r2SCAN+rVV10 gives orthorhombic Ba-Pd-Bi compound Ba2Pd3Bi5 (space group #72) a ρλ along the worst axis of 55.0 ×10⁻¹⁶ Ω m². r2SCAN+rVV10 predicts that La4As2TeS (space group Imma) has a ρλ along the worst axis of 26.9 ×10⁻¹⁶ Ω m². DFT (r2SCAN) gives tetragonal Ca2RuInN (calcium ruthenium indium nitride) (space group #123) a ρλ along the worst axis of 22.1 ×10⁻¹⁶ Ω m². DFT (r2SCAN) gives tetragonal Pt4AlSi (platinum aluminum silicide) (space group #123) a ρλ along the worst axis of 16.8 ×10⁻¹⁶ Ω m². DFT (r2SCAN) gives WPt6Cu (space group P4/mmm) a ρλ along the worst axis of 24.7 ×10⁻¹⁶ Ω m². r2SCAN+rVV10 gives tetragonal Ba-Ag-Bi compound BaAg2Bi2 (space group #139) a ρλ along the worst axis of 29.2 ×10⁻¹⁶ Ω m². DFT (r2SCAN) predicts that hexagonal Y-Zn compound YZn5 (space group #191) has a ρλ along the worst axis of 14.9 ×10⁻¹⁶ Ω m². DFT (r2SCAN) gives monoclinic La2NiSi2 (lanthanum nickel silicide) (space group #12) a ρλ along the worst axis of 73.8 ×10⁻¹⁶ Ω m². DFT (r2SCAN) predicts that Zr4Ni2H9 (space group P-1) has a ρλ along the worst axis of 30.2 ×10⁻¹⁶ Ω m². DFT (r2SCAN) predicts that HfZr2Se4 (space group C2/m) has a ρλ along the worst axis of 91.3 ×10⁻¹⁶ Ω m². DFT (r2SCAN) gives tetragonal La2Ir4Ga3Sb (lanthanum iridium gallium antimonide) (space group #115) a ρλ along the worst axis of 53.1 ×10⁻¹⁶ Ω m². DFT (r2SCAN) gives orthorhombic Ba-In-Sn compound Ba2InSn3 (space group #69) a ρλ along the worst axis of 64.1 ×10⁻¹⁶ Ω m². DFT (r2SCAN) gives monoclinic Ba-Ir-Ag compound Ba6IrAg3 (space group #14) a ρλ along the worst axis of 77.8 ×10⁻¹⁶ Ω m². DFT (r2SCAN) predicts that monoclinic Zr2NiSi2 (zirconium nickel silicide) (space group #12) has a ρλ along the worst axis of 22.0 ×10⁻¹⁶ Ω m². DFT (r2SCAN) predicts that monoclinic Nb-Pt compound NbPt7 (space group #12) has a ρλ along the worst axis of 17.6 ×10⁻¹⁶ Ω m². r2SCAN+U predicts that orthorhombic Ca2CoO4 (calcium cobalt oxide) (space group #71) has a ρλ along the worst axis of 268 ×10⁻¹⁶ Ω m². DFT (r2SCAN) gives Sr5YIn6 (space group Immm) a ρλ along the worst axis of 32.4 ×10⁻¹⁶ Ω m². DFT (r2SCAN) predicts that tetragonal Mg2Pd5InSi2 (magnesium palladium indium silicide) (space group #127) has a ρλ along the worst axis of 23.3 ×10⁻¹⁶ Ω m². DFT (r2SCAN) gives tetragonal Ti-Ir-Ga compound TiIr3Ga2 (space group #123) a ρλ along the worst axis of 14.5 ×10⁻¹⁶ Ω m². DFT (r2SCAN) gives tetragonal Ag5SF4 (space group #87) a ρλ along the worst axis of 73.8 ×10⁻¹⁶ Ω m². DFT (r2SCAN) predicts that Zr2Ti2In (space group I4/mmm) has a ρλ along the worst axis of 22.0 ×10⁻¹⁶ Ω m². r2SCAN+rVV10 predicts that monoclinic Co5PtSe12 (cobalt platinum selenide) (space group #12) has a ρλ along the worst axis of 70.6 ×10⁻¹⁶ Ω m². DFT (r2SCAN) predicts that Ni2RuGa3 (space group P4/mmm) has a ρλ along the worst axis of 24.7 ×10⁻¹⁶ Ω m². DFT (r2SCAN) gives tetragonal La-Ir-Zn-Sn compound La2Ir3ZnSn4 (space group #115) a ρλ along the worst axis of 45.5 ×10⁻¹⁶ Ω m².